DFT results

Sc3OsC4 [Immm] by r2SCAN meta-GGA -> colour CIELAB (L*) 73, colour CIELAB (a*) 0.00, colour CIELAB (b*) 3, colour CIELAB (C*) 3
Ti [Pm-3n] by r2SCAN meta-GGA -> density of states within about 0.2 eV of the Fermi level 1.442 states/eV per atom, spin polarisation near the Fermi level -31.74 %, largest spin moment on one atom 0.794 μB
KCuS [Pnma], Cd dopant on a Cu site, 1 in 8 by GGA-PBEsol -> net spin moment of the cell 0.934 μB, largest spin moment on one atom 0.133 μB
ZnTe [F-43m], -1.6% uniaxial strain along [111] by r2SCAN meta-GGA -> lowest optical phonon at the zone centre (negative if imaginary) 177.5 cm⁻¹, mean electronic relative permittivity 7.846, long-wavelength refractive index (mean over directions) 2.801; vs experiment: unstrained ZnTe (F-43m): refractive index 3.1 (single crystal, at 590 nm); unstrained ZnTe (zincblende, F-43m): electronic permittivity 7.3
C11H16N6O6 [P-1] by r2SCAN+rVV10 -> volume 8.9 Å³ per atom
YbNi5Si3 [Pnma] by r2SCAN meta-GGA -> magnetic moment 0.00 μB per atom
C7H8AgN5O3 [P-1] by r2SCAN+rVV10 -> mean Bader charge (Ag) 0.66 e, mean Bader charge (C) 0.52 e, mean Bader charge (O) -0.58 e, mean Bader charge (N) -0.67 e, mean Bader charge (H) 0.10 e
TlNa4Cl5 [Immm] by HSE06 hybrid DFT -> theoretical smallest direct gap 4.038 eV, shear modulus (Hill average) 11.55 GPa, Young's modulus (Hill average) 29.56 GPa, Poisson's ratio (Hill average) 0.280, longitudinal speed of sound in a polycrystal 3.489 km/s, transverse speed of sound in a polycrystal 1.930 km/s
UNbO5 [P222_1] by r2SCAN+U -> energy above hull 0.0 meV/atom, density 6.89 g/cm³
Ti2Si2AsSe [P4mm] by r2SCAN meta-GGA -> elastic constant (C11) 249 GPa, elastic constant (C12) 93.9 GPa, elastic constant (C13) 59.7 GPa, elastic constant (C33) 214 GPa, elastic constant (C44) 73.0 GPa, elastic constant (C66) 123 GPa
fcc Ag(111)/tetragonal CuAlS2(110) by r2SCAN+rVV10 -> shortest distance across 2.59 Å, interface dipole -0.47 eV
Li4GeRuO6 [C2] by r2SCAN meta-GGA -> energy above hull 12 meV/atom, cohesive energy 4.71 eV/atom, density 4.67 g/cm³
Mg4Rh2GaSi [P-6m2] by r2SCAN meta-GGA -> shear modulus 47.9 GPa, Young's modulus 123 GPa, Poisson ratio 0.28, density 4.85 g/cm³, hydrostatic bulk modulus 86.0 GPa, universal anisotropy index 0.42
Li2BaMg(PO4)2 [P-3] by r2SCAN meta-GGA -> electron Frohlich coupling 2.55, electron polaron binding 169 meV, electron polaron mass 0.82 m_e, mean longitudinal polar phonon 64 meV
Cu2NiSiS4 [Fmm2], at 600 K by r2SCAN meta-GGA -> median free path (heat carriers) 58 nm, median speed (heat carriers) 2.9 km/s, median lifetime (heat carriers) 17 ps
Bi2Ti2O7 [C2/m], Nb dopant on a Ti site by DD-RSH-CAM -> transition level above valence band (+1/0) 3.85 eV, transition level below conduction band (+1/0) 0.64 eV, transition level above valence band (-2/-3) 4.29 eV, transition level below conduction band (-2/-3) 0.20 eV